crystal, symmetry, functional, result
FeO6PbPu, "P-31c, No. 163", r2SCAN+U, mean Pb Bader volume 21.7 Å3; mean Fe Bader volume 7.8 Å3; mean Pu Bader volume 13.2 Å3; mean O Bader volume 15.0 Å3
Ag2Al7Zn3, "P2/m, No. 10", r2SCAN, mean Ag Bader volume 22.8 Å3; mean Zn Bader volume 16.3 Å3; mean Al Bader volume 15.1 Å3